Computed values

Calculations on Ti6MoAl3 in P21/m, No. 11 with r2SCAN meta-GGA yield an energy above hull of 45 meV/atom, a cohesive energy of 4.77 eV/atom, a states at Fermi level of 0.64 per eV per atom, an unenhanced Sommerfeld coefficient of 15.1 mJ/(mol K²) and a density of 4.71 g/cm³. Calculations on Ba3Cu4Si2 in C2/m with r2SCAN meta-GGA yield an energy above hull of 47 meV/atom, a cohesive energy of 3.68 eV/atom, a states at Fermi level of 0.42 per eV per atom, an unenhanced Sommerfeld coefficient of 9.00 mJ/(mol K²) and a density of 5.51 g/cm³. Calculations on TlEuOs2O8 in C2/c, No. 15 with r2SCAN meta-GGA yield an energy above hull of 0.0 meV/atom, a cohesive energy of 5.17 eV/atom, a states at Fermi level of 0.38 per eV per atom, an unenhanced Sommerfeld coefficient of 10.6 mJ/(mol K²), a density of 8.95 g/cm³ and a formation energy with spin-orbit coupling of -1.561 eV/atom. Calculations on Sr4Te3Se in P2/c, No. 13 with r²SCAN+rVV10 yield a vibrational entropy (50 K) of 56.8 J/(mol K), a vibrational entropy (100 K) of 152.0 J/(mol K), a vibrational entropy (200 K) of 276.8 J/(mol K), a vibrational entropy (298 K) of 353.6 J/(mol K), a vibrational entropy (600 K) of 492.0 J/(mol K) and a vibrational entropy (1000 K) of 593.6 J/(mol K). With r²SCAN+rVV10, harmonic, at constant volume, we obtain for TeSO4 in Cc, No. 9 a harmonic heat capacity at 298 K by r2SCAN of 108.6 J/(mol K). Calculations on the (100) surface plane of NdRh2B2C in I4/mmm, No. 139 (3.8 Å thick film) with PBEsol+DMFT yield an electronic heat capacity coefficient γ of 4.788 mJ/(mol K²). Calculations on HfTaWMo in Cmm2 (on the lattice of TiTaWMo) with PBEsol+DMFT yield an electronic heat capacity coefficient γ of 8.696 mJ/(mol K²). Calculations on double perovskite Sr2DyNbO6 with r2SCAN meta-GGA yield a vibrational entropy (50 K) of 19 J/(mol K), a vibrational entropy (100 K) of 68 J/(mol K), a vibrational entropy (200 K) of 163 J/(mol K), a vibrational entropy (298 K) of 239 J/(mol K), a vibrational entropy (600 K) of 395 J/(mol K) and a vibrational entropy (1000 K) of 518 J/(mol K). Calculations on Mn2FeSi in I4/mmm, No. 139 with r2SCAN meta-GGA yield an energy above hull of 47 meV/atom, a cohesive energy of 4.18 eV/atom, a states at Fermi level of 0.43 per eV per atom, an unenhanced Sommerfeld coefficient of 4.04 mJ/(mol K²) and a density of 6.63 g/cm³. With r²SCAN+rVV10, we obtain for Y3C in Immm a vibrational entropy (50 K) of 13.2 J/(mol K), a vibrational entropy (100 K) of 44.4 J/(mol K), a vibrational entropy (200 K) of 94.8 J/(mol K), a vibrational entropy (298 K) of 130.0 J/(mol K), a vibrational entropy (600 K) of 196.8 J/(mol K) and a vibrational entropy (1000 K) of 246.8 J/(mol K). Calculations on YPd3O6 in Cmmm, No. 65 with r2SCAN meta-GGA yield an energy above hull of 42 meV/atom, a cohesive energy of 4.73 eV/atom, a states at Fermi level of 0.17 per eV per atom, an unenhanced Sommerfeld coefficient of 4.0 mJ/(mol K²) and a density of 6.97 g/cm³. Calculations on Ca4Pt3 in R-3m, No. 166 with r2SCAN meta-GGA yield an energy above hull of 27 meV/atom, a cohesive energy of 4.53 eV/atom, a states at Fermi level of 0.35 per eV per atom, an unenhanced Sommerfeld coefficient of 5.81 mJ/(mol K²), a density of 7.44 g/cm³ and a formation energy with spin-orbit coupling of -0.848 eV/atom.